Formula & Space group & System & Method & Remark & Result \\
\hline
H1 Se1 Y1 & P-6m2 & electron transport & HSE06 with spin–orbit coupling & - & maximum S²σ/τ at 300 K for abs(S) ≥ 100 μV/K 2.4 ×10¹⁰ W/(m K² s); maximum S²σ/τ at 600 K for abs(S) ≥ 100 μV/K 6.9 ×10¹⁰ W/(m K² s) \\
Ca2 Hf1 S4 & Cmmm & electron transport & HSE06 with spin–orbit coupling & - & maximum S²σ/τ at 300 K for abs(S) ≥ 100 μV/K 7.7 ×10¹⁰ W/(m K² s) \\
As1 Bi1 Te3 & P2$_1$/m & electron transport & r2SCAN with spin–orbit coupling & The undoped crystal's own electrons and holes change the coefficient by 10 μV/K or more up to 10¹⁸ per cm³ at 300 K, up to 10¹⁹ at 600 K and up to 10²⁰ at 900 K, and the second set's often at heavier doping and lower temperature too. Those values hang on the gap, and on giving electrons and holes the same relaxation time. r2SCAN usually makes a gap too narrow. HSE06 gives these bands a gap of 0.40 eV & maximum power factor per unit relaxation time (PF/τ) at 300 K 12 ×10¹⁰ W/(m K² s); maximum power factor per unit relaxation time (PF/τ) at 600 K 20 ×10¹⁰ W/(m K² s); maximum power factor per unit relaxation time (PF/τ) at 900 K 24 ×10¹⁰ W/(m K² s) \\
PbFCl-type terbium oxychloride & - & electron transport & HSE & - & maximum S²σ/τ at 300 K for abs(S) ≥ 100 μV/K 3.0 ×10¹⁰ W/(m K² s) \\
Al1 As8 In7 & F-43m & hole transport & r2SCAN with spin–orbit coupling & The undoped crystal's own electrons and holes change the coefficient by 10 μV/K or more up to 10¹⁸ per cm³ at 600 K and up to 10¹⁹ at 900 K, and the second set's often at heavier doping and lower temperature too. Those values, of which some even have their sign reversed, hang on the gap, and on giving electrons and holes the same relaxation time. r2SCAN usually makes a gap too narrow. HSE06 gives these bands a gap of 0.63 eV & maximum power factor per unit relaxation time (PF/τ) at 300 K 8.1 ×10¹⁰ W/(m K² s); maximum power factor per unit relaxation time (PF/τ) at 600 K 27 ×10¹⁰ W/(m K² s); maximum power factor per unit relaxation time (PF/τ) at 900 K 47 ×10¹⁰ W/(m K² s) \\
BiNbO4 & Cmc21 & electrons & r2SCAN with spin–orbit coupling & - & maximum power factor per unit relaxation time (PF/τ) at 300 K 4.9 ×10¹⁰ W/(m K² s); maximum power factor per unit relaxation time (PF/τ) at 600 K 12 ×10¹⁰ W/(m K² s); maximum power factor per unit relaxation time (PF/τ) at 900 K 21 ×10¹⁰ W/(m K² s) \\
anatase-type tantalum oxynitride & - & hole transport & r2SCAN with spin–orbit coupling & - & maximum power factor per unit relaxation time (PF/τ) at 300 K 6.9 ×10¹⁰ W/(m K² s); maximum power factor per unit relaxation time (PF/τ) at 600 K 26 ×10¹⁰ W/(m K² s); maximum power factor per unit relaxation time (PF/τ) at 900 K 52 ×10¹⁰ W/(m K² s) \\
As3 Bi1 Ga4 & Amm2 & electron transport & r2SCAN with spin–orbit coupling & The undoped crystal's own electrons and holes change the coefficient by 10 μV/K or more up to 10¹⁹ per cm³ at 300 K, up to 10¹⁹ at 600 K and up to 10²⁰ at 900 K, and the second set's often at heavier doping and lower temperature too. Those values hang on the overlap, and on giving electrons and holes the same relaxation time. r2SCAN can close a real gap. HSE06 gives these bands a gap of 0.04 eV & maximum power factor per unit relaxation time (PF/τ) at 300 K 8.2 ×10¹⁰ W/(m K² s); maximum power factor per unit relaxation time (PF/τ) at 600 K 27 ×10¹⁰ W/(m K² s); maximum power factor per unit relaxation time (PF/τ) at 900 K 50 ×10¹⁰ W/(m K² s) \\
Be1 Cd1 P4 Sn2 & I-4 & hole transport & HSE06 with spin–orbit coupling & - & maximum S²σ/τ at 300 K for abs(S) ≥ 100 μV/K 9.0 ×10¹⁰ W/(m K² s); maximum S²σ/τ at 600 K for abs(S) ≥ 100 μV/K 37 ×10¹⁰ W/(m K² s) \\
Al2 Mg2 Se3 Te2 & P-3m1 & hole transport & HSE06 with spin–orbit coupling & - & maximum power factor per unit relaxation time (PF/τ) at 300 K 6.4 ×10¹⁰ W/(m K² s); maximum power factor per unit relaxation time (PF/τ) at 900 K 26 ×10¹⁰ W/(m K² s) \\
Sr3SnSe4 & P4/mmm & holes & HSE06 with spin–orbit coupling & - & maximum power factor per unit relaxation time (PF/τ) at 300 K 8.7 ×10¹⁰ W/(m K² s); maximum power factor per unit relaxation time (PF/τ) at 600 K 16 ×10¹⁰ W/(m K² s) \\
Ba5 O1 Se4 & I4 & electron transport & r2SCAN with spin–orbit coupling & - & maximum power factor per unit relaxation time (PF/τ) at 300 K 10 ×10¹⁰ W/(m K² s); maximum power factor per unit relaxation time (PF/τ) at 600 K 24 ×10¹⁰ W/(m K² s); maximum power factor per unit relaxation time (PF/τ) at 900 K 38 ×10¹⁰ W/(m K² s) \\
Ge2 N2 O1 & Cmc2$_1$ & electron transport & HSE06 with spin–orbit coupling & - & maximum power factor per unit relaxation time (PF/τ) at 300 K 2.4 ×10¹⁰ W/(m K² s); maximum power factor per unit relaxation time (PF/τ) at 600 K 6.6 ×10¹⁰ W/(m K² s); maximum power factor per unit relaxation time (PF/τ) at 900 K 12 ×10¹⁰ W/(m K² s) \\
SrCa3Si2 & Pmc21 & electrons & r2SCAN with spin–orbit coupling & The undoped crystal's own electrons and holes change the coefficient by 10 μV/K or more up to 10¹⁹ per cm³ at 900 K, and the second set's often at heavier doping and lower temperature too. Those values hang on the gap, and on giving electrons and holes the same relaxation time. r2SCAN usually makes a gap too narrow. HSE06 gives these bands a gap of 0.81 eV & maximum S²σ/τ at 300 K for abs(S) ≥ 100 μV/K 3.2 ×10¹⁰ W/(m K² s); maximum S²σ/τ at 600 K for abs(S) ≥ 100 μV/K 17 ×10¹⁰ W/(m K² s) \\
Cu2ZnSiSe2S2 & C2 & electrons & r2SCAN with spin–orbit coupling & - & maximum S²σ/τ at 300 K for abs(S) ≥ 100 μV/K 1.7 ×10¹⁰ W/(m K² s); maximum S²σ/τ at 600 K for abs(S) ≥ 100 μV/K 6.1 ×10¹⁰ W/(m K² s) \\
Ag1 F4 In1 & P2$_1$/c & hole transport & HSE06 with spin–orbit coupling & - & maximum power factor per unit relaxation time (PF/τ) at 300 K 8.6 ×10¹⁰ W/(m K² s); maximum power factor per unit relaxation time (PF/τ) at 600 K 13 ×10¹⁰ W/(m K² s); maximum power factor per unit relaxation time (PF/τ) at 900 K 14 ×10¹⁰ W/(m K² s) \\
Cu2ZnSnSe3S & Cm & holes & r2SCAN with spin–orbit coupling & The undoped crystal's own electrons and holes change the coefficient by 10 μV/K or more up to 10¹⁹ per cm³ at 300 K, up to 10²⁰ at 600 K and up to 10²⁰ at 900 K, and the second set's often at heavier doping and lower temperature too. Those values, of which some even have their sign reversed, hang on the gap, and on giving electrons and holes the same relaxation time. r2SCAN usually makes a gap too narrow. HSE06 gives these bands a gap of 0.68 eV & maximum S²σ/τ at 300 K for abs(S) ≥ 100 μV/K 13 ×10¹⁰ W/(m K² s) \\
RhF$_3$ (rhodium trifluoride) & R-3c & hole transport & r2SCAN with spin–orbit coupling & The undoped crystal's own electrons and holes change the coefficient by 10 μV/K or more up to 10¹⁸ per cm³ at 900 K, and the second set's often at heavier doping and lower temperature too. Those values hang on the gap, and on giving electrons and holes the same relaxation time. r2SCAN usually makes a gap too narrow. HSE06 gives these bands a gap of 3.12 eV & maximum power factor per unit relaxation time (PF/τ) at 300 K 10 ×10¹⁰ W/(m K² s); maximum power factor per unit relaxation time (PF/τ) at 600 K 20 ×10¹⁰ W/(m K² s); maximum power factor per unit relaxation time (PF/τ) at 900 K 22 ×10¹⁰ W/(m K² s) \\
Nb1 O8 Rh1 Sr4 & Cmmm & hole transport & HSE06 with spin–orbit coupling & - & maximum power factor per unit relaxation time (PF/τ) at 300 K 12 ×10¹⁰ W/(m K² s); maximum power factor per unit relaxation time (PF/τ) at 600 K 17 ×10¹⁰ W/(m K² s); maximum power factor per unit relaxation time (PF/τ) at 900 K 19 ×10¹⁰ W/(m K² s) \\
matlockite-type bismuth oxyiodide & - & electron transport & HSE06 with spin–orbit coupling & - & maximum power factor per unit relaxation time (PF/τ) at 300 K 6.0 ×10¹⁰ W/(m K² s); maximum power factor per unit relaxation time (PF/τ) at 600 K 11 ×10¹⁰ W/(m K² s); maximum power factor per unit relaxation time (PF/τ) at 900 K 19 ×10¹⁰ W/(m K² s) \\
Ag1 O4 V1 Zn1 & I-4 & electron transport & HSE06 with spin–orbit coupling & - & maximum S²σ/τ at 300 K for abs(S) ≥ 100 μV/K 5.2 ×10¹⁰ W/(m K² s) \\
GeSb2Se4 & R-3m & electrons & r2SCAN with spin–orbit coupling & The undoped crystal's own electrons and holes change the coefficient by 10 μV/K or more up to 10¹⁹ per cm³ at 600 K and up to 10¹⁹ at 900 K, and the second set's often at heavier doping and lower temperature too. Those values, of which some even have their sign reversed, hang on the gap, and on giving electrons and holes the same relaxation time. r2SCAN usually makes a gap too narrow. HSE06 gives these bands a gap of 0.30 eV & maximum S²σ/τ at 300 K for abs(S) ≥ 100 μV/K 2.4 ×10¹⁰ W/(m K² s) \\
Ag2 La2 O2 S1 Se1 & P4mm & hole transport & HSE06 with spin–orbit coupling & - & maximum power factor per unit relaxation time (PF/τ) at 300 K 6.4 ×10¹⁰ W/(m K² s); maximum power factor per unit relaxation time (PF/τ) at 600 K 18 ×10¹⁰ W/(m K² s); maximum power factor per unit relaxation time (PF/τ) at 900 K 29 ×10¹⁰ W/(m K² s) \\
zircon-type YAsO4 & I41/amd & electrons & r2SCAN with spin–orbit coupling & - & maximum power factor per unit relaxation time (PF/τ) at 300 K 2.9 ×10¹⁰ W/(m K² s); maximum power factor per unit relaxation time (PF/τ) at 600 K 7.8 ×10¹⁰ W/(m K² s); maximum power factor per unit relaxation time (PF/τ) at 900 K 16 ×10¹⁰ W/(m K² s) \\
Cu2ZnGeTe4 & I-42m & electrons & r2SCAN with spin–orbit coupling & The undoped crystal's own electrons and holes change the coefficient by 10 μV/K or more up to 10²⁰ per cm³ at 300 K, up to 10²⁰ at 600 K and up to 10²⁰ at 900 K, and the second set's often at heavier doping and lower temperature too. Those values hang on the overlap, and on giving electrons and holes the same relaxation time. r2SCAN can close a real gap. HSE06 gives these bands a gap of 0.22 eV & maximum power factor per unit relaxation time (PF/τ) at 300 K 3.1 ×10¹⁰ W/(m K² s); maximum power factor per unit relaxation time (PF/τ) at 600 K 12 ×10¹⁰ W/(m K² s); maximum power factor per unit relaxation time (PF/τ) at 900 K 19 ×10¹⁰ W/(m K² s) \\
Pb1 Sn3 Te4 & Cmmm & electron transport & HSE06 with spin–orbit coupling & - & maximum power factor per unit relaxation time (PF/τ) at 300 K 16 ×10¹⁰ W/(m K² s); maximum power factor per unit relaxation time (PF/τ) at 600 K 69 ×10¹⁰ W/(m K² s); maximum power factor per unit relaxation time (PF/τ) at 900 K 140 ×10¹⁰ W/(m K² s) \\
Ca$_2$B$_2$O$_5$ (calcium pyroborate) & P2$_1$/c & electron transport & HSE06 with spin–orbit coupling & - & maximum power factor per unit relaxation time (PF/τ) at 300 K 3.0 ×10¹⁰ W/(m K² s); maximum power factor per unit relaxation time (PF/τ) at 600 K 8.6 ×10¹⁰ W/(m K² s); maximum power factor per unit relaxation time (PF/τ) at 900 K 15 ×10¹⁰ W/(m K² s) \\
N4 Sr3 W1 & Pmn2$_1$ & hole transport & HSE06 with spin–orbit coupling & - & maximum power factor per unit relaxation time (PF/τ) at 300 K 8.3 ×10¹⁰ W/(m K² s); maximum power factor per unit relaxation time (PF/τ) at 600 K 20 ×10¹⁰ W/(m K² s); maximum power factor per unit relaxation time (PF/τ) at 900 K 24 ×10¹⁰ W/(m K² s) \\
MoO3-II & P21/m & electrons & r2SCAN with spin–orbit coupling & - & maximum power factor per unit relaxation time (PF/τ) at 300 K 13 ×10¹⁰ W/(m K² s); maximum power factor per unit relaxation time (PF/τ) at 600 K 31 ×10¹⁰ W/(m K² s); maximum power factor per unit relaxation time (PF/τ) at 900 K 49 ×10¹⁰ W/(m K² s) \\
Pb2Bi2Se5 & P-3m1 & electrons & HSE06 with spin–orbit coupling & - & maximum S²σ/τ at 600 K for abs(S) ≥ 100 μV/K 4.2 ×10¹⁰ W/(m K² s) \\
Bi1 Mg2 O6 Sc1 & R3 & hole transport & HSE06 with spin–orbit coupling & - & maximum power factor per unit relaxation time (PF/τ) at 300 K 26 ×10¹⁰ W/(m K² s); maximum power factor per unit relaxation time (PF/τ) at 600 K 34 ×10¹⁰ W/(m K² s); maximum power factor per unit relaxation time (PF/τ) at 900 K 34 ×10¹⁰ W/(m K² s) \\
Bi4 S5 Te1 & C2/m & hole transport & HSE06 with spin–orbit coupling & - & maximum power factor per unit relaxation time (PF/τ) at 300 K 17 ×10¹⁰ W/(m K² s); maximum power factor per unit relaxation time (PF/τ) at 600 K 34 ×10¹⁰ W/(m K² s); maximum power factor per unit relaxation time (PF/τ) at 900 K 46 ×10¹⁰ W/(m K² s) \\